Na2HgSnSe4 in I-42m by DFT-PBEsol -> formation energy per atom -0.6 eV per atom
Sc3Zn11 in Immm by DFT-r2SCAN -> formation energy per atom -0.3 eV per atom
orthorhombic Mg₂Pd₇Sb₂ (magnesium palladium antimonide) in Imm2 by DFT-r2SCAN -> formation energy per atom -0.5 eV per atom
zinc-blende LiI in F4̄3m by DFT-r2SCAN -> formation energy per atom -1.4 eV per atom [measured: LiI (cubic, Fm-3m): formation enthalpy -271 kJ/mol]
rhombohedral CaSiB₂O₆ in R3̄ by DFT-HSE06 -> formation energy per atom -2.8 eV per atom
orthorhombic Sr-Ca-Rh compound SrCa₂Rh in Cmcm by DFT-r2SCAN -> formation energy per atom -0.3 eV per atom
trigonal BaMgBiH (barium magnesium bismuth hydride) in P3m1 by MACE-MPA-0 (machine-learned potential) -> formation energy per atom -0.7 eV per atom
hexagonal TaB₂ by BEEF-vdW, with its ensemble's spread -> formation energy per atom -0.7 eV per atom [measured: formation enthalpy -209.3 kJ/mol (hexagonal)]
cubic Co₂AuSe₄ (cobalt gold selenide) in Fd3̄m by r2SCAN+rVV10 -> formation energy per atom -0.3 eV per atom
trigonal ZnBe₃Po₄ in P3m1 by r2SCAN+rVV10 -> formation energy per atom -0.1 eV per atom
orthorhombic Sc₂US₄ (scandium uranium sulfide) in Cmcm by DFT-r2SCAN -> formation energy per atom -2.1 eV per atom
tetragonal Y-Cu-Sn compound Y₅Cu₂Sn in I4/mcm by DFT-r2SCAN -> formation energy per atom -0.4 eV per atom
orthorhombic Fe-Ni-Ir compound Fe₂Ni₂Ir in Pmmm by DFT-r2SCAN -> formation energy per atom -0.1 eV per atom
orthorhombic Hf-Ti-Mn-Ir compound Hf₃TiMn₃Ir in Pmmm by SevenNet-0 (machine-learned potential) -> formation energy per atom -0.4 eV per atom
orthorhombic Al₃PAsSb in C222 by rev-vdW-DF2 (remark: doubtful: it includes the strain energy of another functional's geometry) -> formation energy per atom -0.4 eV per atom
orthorhombic Ba₂CaMnSe₄ (barium calcium manganese selenide) in Pnma by DFT-r2SCAN -> formation energy per atom -2.0 eV per atom
tetragonal Au-Ag compound Au₃Ag₅ in I4̄m2 by DFT-PBEsol -> formation energy per atom -0.1 eV per atom
hexagonal CrNiAs (chromium nickel arsenide) in P6̄2m by DFT-r2SCAN -> formation energy per atom -0.3 eV per atom
trigonal NbTa₃C₂As₂ in P3m1 by DFT-r2SCAN -> formation energy per atom -0.7 eV per atom
tetragonal ordered In₀.₂Al₀.₈Sb in I4̄ by DFT-r2SCAN -> formation energy per atom -0.3 eV per atom
monoclinic Zn₂Cd₃STe₄ in Cm by PET-OMat-S (machine-learned potential) -> formation energy per atom -0.5 eV per atom
monoclinic Al₃AuFe₃Cs₄H₁₈ in P2/m by r2SCAN+rVV10 -> formation energy per atom -0.2 eV per atom
tetragonal Dy-Mg-Sn compound DyMgSn in I4/mmm by r2SCAN+rVV10 -> formation energy per atom -0.7 eV per atom
tetragonal Gd-Zn-Sn compound GdZnSn₂ in P4/nmm by DFT-r2SCAN -> formation energy per atom -0.5 eV per atom
triclinic C₁₄H₁₀ClN₃O₃S in P1̄ by r2SCAN+rVV10 -> formation energy per atom -0.1 eV per atom
tetragonal Mo-Pt compound MoPt₄ in I4/m by DFT-r2SCAN -> formation energy per atom -0.3 eV per atom
triclinic MgCo₃O₁₃P₃ in P1̄ by r2SCAN+U -> formation energy per atom -2.0 eV per atom
cubic Mg-Hf-Pt-Cu compound MgHfPtCu in F4̄3m by DFT-r2SCAN -> formation energy per atom -0.6 eV per atom
CsCu2VSe4 in Ama2 by r2SCANh -> formation energy per atom -0.9 eV per atom
orthorhombic Ca-Cu-Zn compound CaCu₂Zn₅ in Immm by DFT-r2SCAN -> formation energy per atom -0.1 eV per atom
triclinic RbNa₅Be₈O₁₁ (rubidium sodium beryllium oxide) in P1̄ by DFT-r2SCAN -> formation energy per atom -2.4 eV per atom
monoclinic V₂KSbO₈ in C2/m by DFT-r2SCAN -> formation energy per atom -2.3 eV per atom